First-principles data

crystal & symmetry & system & theory & remark & result \\
\hline
MgCoSi & P4122 & - & r²SCAN & - & density 4.61 g/cm³; energy above competing phases 89 meV/atom; cohesive energy 3.93 eV/atom; states at Fermi level 0.31 per eV per atom \\
rhombohedral ordered Hg0.5Mg0.5S & R3m, no. 160 & - & PET-OMAD-S (machine-learned potential) & without LO-TO splitting & top optical phonon 327 cm⁻¹ \\
Mn2O(CN2) & P-6m2 & - & r²SCAN & - & density 4.21 g/cm³; cohesive energy 5.20 eV/atom \\
tetragonal ordered Cs0.5Rb0.5N3 & P4/mcc, no. 124 & start: r²SCAN & GW (G₀W₀@r²SCAN) & - & calculated band gap 7.41 eV \\